Task: estimate the r²SCAN + SOC result for MgAl4S7 (space group Pmn21).
Answer: spin-orbit-induced spin splitting in the valence band 2 meV and energy separation of the spin-split conduction bands 0.00 meV

Q: What does r²SCAN + SOC give for hexagonal RbLuSe$_2$ (space group P6$_3$/mmc)?
A: The spin-orbit-induced spin splitting in the valence band is 0.00 meV, the spin-splitting parameter α of the valence band is 0.00 eV Å, the energy separation of the spin-split conduction bands is 0.00 meV and the conduction-band spin-splitting constant α is 0.00 eV Å.

Q: What does r²SCAN + SOC give for monoclinic zinc chromate (space group P2$_1$/c)?
A: The spin-orbit-induced spin splitting in the valence band is 0.00 meV, the spin-splitting parameter α of the valence band is 0.00 eV Å, the energy separation of the spin-split conduction bands is 0.00 meV and the conduction-band spin-splitting constant α is 0.00 eV Å.

Task: estimate the r²SCAN + SOC result for triclinic C$_4$H$_{10}$N$_{14}$O$_3$ (space group P-1).
Answer: spin-orbit-induced spin splitting in the valence band 0.00 meV, spin-splitting parameter α of the valence band 0.00 eV Å, energy separation of the spin-split conduction bands 0.00 meV and conduction-band spin-splitting constant α 0.00 eV Å

Task: estimate the r²SCAN + SOC result for monoclinic C$_4$H$_9$CdCl$_3$N$_2$O (space group P2$_1$/c).
Answer: spin-orbit-induced spin splitting in the valence band 0.00 meV, spin-splitting parameter α of the valence band 0.00 eV Å, energy separation of the spin-split conduction bands 0.00 meV and conduction-band spin-splitting constant α 0.00 eV Å

Task: estimate the r²SCAN + SOC result for Cs3RbK4Cl8 (space group R-3m).
Answer: spin-orbit-induced spin splitting in the valence band 0.00 meV, spin-splitting parameter α of the valence band 0.00 eV Å, energy separation of the spin-split conduction bands 0.00 meV and conduction-band spin-splitting constant α 0.00 eV Å

Q: What does r²SCAN + SOC give for Rb2GaAlSe4 (space group Fddd)?
A: The spin-orbit-induced spin splitting in the valence band is 0.00 meV, the spin-splitting parameter α of the valence band is 0.00 eV Å, the energy separation of the spin-split conduction bands is 0.00 meV and the conduction-band spin-splitting constant α is 0.00 eV Å.

Task: estimate the r²SCAN + SOC result for monoclinic C$_7$H$_8$ClNO$_3$S (space group Cc).
Answer: spin-orbit-induced spin splitting in the valence band 1 meV and energy separation of the spin-split conduction bands 0.00 meV

Q: What does r²SCAN + SOC give for Si (space group P21/m)?
A: The spin-orbit-induced spin splitting in the valence band is 0.00 meV, the spin-splitting parameter α of the valence band is 0.00 eV Å, the energy separation of the spin-split conduction bands is 0.00 meV and the conduction-band spin-splitting constant α is 0.00 eV Å.

Q: What does r²SCAN + SOC give for monoclinic CaBiF$_5$ (space group C2/c)?
A: The spin-orbit-induced spin splitting in the valence band is 0.00 meV, the spin-splitting parameter α of the valence band is 0.00 eV Å, the energy separation of the spin-split conduction bands is 0.00 meV and the conduction-band spin-splitting constant α is 0.00 eV Å.

Task: estimate the r²SCAN + SOC result for Pb2ZrTiO6 (space group Cm).
Answer: spin-orbit-induced spin splitting in the valence band 14 meV, spin-splitting parameter α of the valence band 0.44 eV Å, energy separation of the spin-split conduction bands 9 meV and conduction-band spin-splitting constant α 0.21 eV Å

Q: What does r²SCAN + SOC give for triclinic C$_{20}$H$_{36}$N$_4$O$_4$P$_2$S$_4$ (space group P-1)?
A: The spin-orbit-induced spin splitting in the valence band is 0.00 meV, the spin-splitting parameter α of the valence band is 0.00 eV Å, the energy separation of the spin-split conduction bands is 0.00 meV and the conduction-band spin-splitting constant α is 0.00 eV Å.

Task: estimate the r²SCAN + SOC result for FrPaBr6 (space group R-3m).
Answer: spin-orbit-induced spin splitting in the valence band 0.00 meV, spin-splitting parameter α of the valence band 0.00 eV Å, energy separation of the spin-split conduction bands 0.00 meV and conduction-band spin-splitting constant α 0.00 eV Å

Task: estimate the r²SCAN + SOC result for rhombohedral SrSnF$_6$ (space group R-3m).
Answer: spin-orbit-induced spin splitting in the valence band 0.00 meV, spin-splitting parameter α of the valence band 0.00 eV Å, energy separation of the spin-split conduction bands 0.00 meV and conduction-band spin-splitting constant α 0.00 eV Å

Task: estimate the r²SCAN + SOC result for monoclinic RbH$_2$PO$_3$Se (space group Cm).
Answer: spin-orbit-induced spin splitting in the valence band 16 meV, spin-splitting parameter α of the valence band 0.19 eV Å, energy separation of the spin-split conduction bands 0.00 meV and conduction-band spin-splitting constant α 0.07 eV Å

Task: estimate the r²SCAN + SOC result for triclinic PdBrCl$_3$ (space group P1).
Answer: spin-orbit-induced spin splitting in the valence band 5 meV, spin-splitting parameter α of the valence band 0.09 eV Å, energy separation of the spin-split conduction bands 17 meV and conduction-band spin-splitting constant α 0.11 eV Å

Q: What does r²SCAN + SOC give for orthorhombic yttrium oxyorthogermanate (space group Pnma)?
A: The spin-orbit-induced spin splitting in the valence band is 0.00 meV, the spin-splitting parameter α of the valence band is 0.00 eV Å, the energy separation of the spin-split conduction bands is 0.00 meV and the conduction-band spin-splitting constant α is 0.00 eV Å.

Task: estimate the r²SCAN + SOC result for orthorhombic CsAu$_2$AsS$_4$ (space group I222).
Answer: spin-orbit-induced spin splitting in the valence band 40 meV, spin-splitting parameter α of the valence band 0.30 eV Å and energy separation of the spin-split conduction bands 2 meV

Q: What does r²SCAN + SOC give for rhombohedral ScSbO$_3$ (space group R3m)?
A: The spin-orbit-induced spin splitting in the valence band is 6 meV, the energy separation of the spin-split conduction bands is 8 meV and the conduction-band spin-splitting constant α is 0.21 eV Å.

Q: What does r²SCAN + SOC give for monoclinic In$_2$H$_2$Te$_2$SO$_{11}$ (space group C2/c)?
A: The spin-orbit-induced spin splitting in the valence band is 0.00 meV, the spin-splitting parameter α of the valence band is 0.00 eV Å, the energy separation of the spin-split conduction bands is 0.00 meV and the conduction-band spin-splitting constant α is 0.00 eV Å.

Q: What does r²SCAN + SOC give for orthorhombic CsIOF$_4$ (space group Pnma)?
A: The spin-orbit-induced spin splitting in the valence band is 0.00 meV, the spin-splitting parameter α of the valence band is 0.00 eV Å, the energy separation of the spin-split conduction bands is 0.00 meV and the conduction-band spin-splitting constant α is 0.00 eV Å.

Q: What does r²SCAN + SOC give for tetragonal CsCaICl$_2$ (space group P4/mmm)?
A: The spin-orbit-induced spin splitting in the valence band is 0.00 meV, the spin-splitting parameter α of the valence band is 0.00 eV Å, the energy separation of the spin-split conduction bands is 0.00 meV and the conduction-band spin-splitting constant α is 0.00 eV Å.

Q: What does r²SCAN + SOC give for monoclinic AsPSe$_4$ (space group C2/c)?
A: The spin-orbit-induced spin splitting in the valence band is 0.00 meV, the spin-splitting parameter α of the valence band is 0.00 eV Å, the energy separation of the spin-split conduction bands is 0.00 meV and the conduction-band spin-splitting constant α is 0.00 eV Å.

Task: estimate the r²SCAN + SOC result for FrLiZnPo2 (space group I-4m2).
Answer: spin-orbit-induced spin splitting in the valence band 5 meV, spin-splitting parameter α of the valence band 0.51 eV Å, energy separation of the spin-split conduction bands 1 meV and conduction-band spin-splitting constant α 0.22 eV Å